1. MgCdTe2 (space group R3m): PET-OMat-S (machine-learned potential) volume of the conventional unit cell (hexagonal axes, 12 atoms) 425.2 Å³
2. monoclinic Sc₃Ti₃In₂ (space group Pm, no. 6): r²SCAN volume of the unit cell 167.4 Å³, number of atoms in the cell 8, volume per atom 20.93 Å³
3. monoclinic NdDy₂In₃Se₆ (space group C2/m, no. 12): r2SCAN+rVV10 unit cell volume 683.8 Å³, number of formula units Z 2
4. tetragonal aluminium orthophosphate (space group I-4, no. 82): PBEsol unit cell volume (Z = 2) 185.9 Å³
5. Sc3SnS2 (space group C2/m): PET-OMat-S (machine-learned potential) cell volume (Z = 2) 239.8 Å³, volume per atom 19.98 Å³
6. orthorhombic MgCd₂O₃ (space group Cmc2₁, no. 36): r²SCAN unit cell volume (24 atoms) 349.7 Å³
7. trigonal Li₂PdCl₆ (space group P-31m, no. 162): vdW-DF-cx conventional cell volume (9 atoms) 177.4 Å³, volume per atom 19.71 Å³
8. Co4HfZrSi4 (space group C2/m): MACE-MPA-0 (machine-learned potential) unit cell volume 270.6 Å³, number of atoms in the cell 20
9. tetragonal Ti₃NP (space group I4/mcm, no. 140): PBEsol volume of the conventional unit cell (Z = 4) 254.9 Å³, volume per atom 12.75 Å³
10. orthorhombic In₂AlBP₄ (space group Amm2, no. 38): r²SCAN unit cell volume (16 atoms) 328.0 Å³, volume per atom 20.50 Å³
11. rhombohedral europium oxide fluoride: SevenNet-l3i5 (machine-learned potential) volume of the unit cell (hexagonal axes) 264.8 Å³, number of formula units Z 6, volume per atom 14.71 Å³
12. hexagonal Re₇CoN₂ (space group P-6m2, no. 187): r²SCAN unit-cell volume (Z = 1) 124.7 Å³, volume per atom 12.47 Å³
13. tetragonal ScMgHf₂ (space group P4mm, no. 99): r²SCAN conventional cell volume (Z = 1) 91.56 Å³
14. trigonal CoMnS₂ (space group P3m1, no. 156): r²SCAN volume of the unit cell (Z = 2) 156.7 Å³
15. triclinic CsKSb₂SSe₃ (space group P1, no. 1): GAM unit-cell volume (8 atoms) 323.8 Å³, volume per atom 40.48 Å³
16. trigonal Sn₂ZnSb₂ (space group P3m1, no. 156): PET-MAD-S 1.6 (machine-learned potential) unit-cell volume (5 atoms) 146.5 Å³, volume per atom 29.30 Å³
17. cubic Nb₆NiGa (space group Pm-3, no. 200): HSE03 cell volume (Z = 1) 132.7 Å³
18. rhombohedral InGa₂AlSe₆ (space group R3, no. 146): PET-MAD-S 1.6 (machine-learned potential) cell volume V (hexagonal axes) 668.5 Å³, number of atoms in the cell 30
19. La2MnFeO6 (space group Fm-3m): PET-OMat-S (machine-learned potential) unit cell volume (40 atoms) 484.3 Å³
20. hexagonal Ti₃Ni₃SiGe₂ (space group P-62m, no. 189): PBE volume of the unit cell 123.6 Å³, number of formula units Z 1
21. ScMg3TiSb4 (space group Cmc21): r2SCAN+rVV10 unit-cell volume 855.7 Å³, number of formula units Z 4, volume per atom 23.77 Å³
22. monoclinic La₃CuO₅ (space group C2/m, no. 12): r²SCAN cell volume 1214 Å³, number of formula units Z 8, volume per atom 16.86 Å³
23. tetragonal Y₂SiCrO₈ (space group I-4, no. 82): r²SCAN unit cell volume 272.8 Å³, number of formula units Z 2, volume per atom 11.37 Å³
24. rhombohedral CdHgSe₂ (space group R3m, no. 160): Stillinger-Weber (force field) volume of the conventional unit cell (hexagonal axes, 24 atoms) 670.1 Å³